Q: What does DFT-PBEsol give for 3C-silicon carbide?
A: The cell volume V (8 atoms) is 82.56 Å³.

Q: What does PET-MAD-S 1.6+D3(BJ) (machine-learned potential) give for C7H6N4S3 (#2)?
A: The cell volume V (Z = 2) is 484.0 Å³.

Task: estimate the DFT-PBEsol result for IrHg2 (P4/mmm).
Answer: unit cell volume 63.44 Å³ and number of formula units Z 1

Task: estimate the DFT-PBEsol result for the V-Pd-Pt compound VPdPt4 (#12).
Answer: volume of the unit cell (12 atoms) 174.2 Å³

Task: estimate the r2SCAN+rVV10 result for B2O2S (#2).
Answer: volume of the unit cell (Z = 4) 280.0 Å³

Task: estimate the HSE12s result for CsOsF6 (cesium hexafluoroosmate(V)) (#166).
Answer: cell volume (hexagonal axes) 467.8 Å³ and number of formula units Z 3

Q: What does WC give for PbGeSTe (R3m)?
A: The volume of the unit cell (hexagonal axes) is 311.3 Å³, the number of atoms in the cell is 12 and the volume per atom is 25.94 Å³.

Task: estimate the DFT (r2SCAN) result for Na2S5 (sodium pentasulfide) (#32).
Answer: conventional cell volume 319.6 Å³ and number of formula units Z 2

Task: estimate the DFT (r2SCAN) result for sodium scandium telluride (NaScTe2) (#164).
Answer: cell volume V 116.3 Å³, number of formula units Z 1 and volume per atom 29.08 Å³

Task: estimate the DFT-PBEsol result for Sc4AsSbBi2 (#10).
Answer: cell volume V 192.5 Å³ and number of atoms in the cell 8

Q: What does DFT (r2SCAN) give for Mg2AlNbO6 (R3)?
A: The cell volume (hexagonal axes) is 301.8 Å³, the number of formula units Z is 3 and the volume per atom is 10.06 Å³.

Q: What does hybrid DFT (HSE06) give for tungsten vanadium titanium carbide (WVTiC3) (#174)?
A: The volume of the conventional unit cell (6 atoms) is 60.49 Å³ and the volume per atom is 10.08 Å³.

Q: What does PET-OMat-S (machine-learned potential) give for titanium tantalum carbide (TiTa3C4) (#156)?
A: The unit-cell volume is 111.2 Å³ and the number of atoms in the cell is 8.

Q: What does DFT (r2SCAN) give for sodium lanthanum hafnium oxide (NaLaHf2O6) (#121)?
A: The cell volume V is 263.4 Å³ and the number of formula units Z is 2.

Task: estimate the PET-MAD-S 1.6 (machine-learned potential) result for copper hafnium titanium arsenide (Cu6Hf2TiAs6) (#162).
Answer: unit cell volume 248.4 Å³ and number of atoms in the cell 15

Task: estimate the HSEsol result for LuCuS2 (P63mc).
Answer: unit-cell volume 153.6 Å³, number of atoms in the cell 8 and volume per atom 19.20 Å³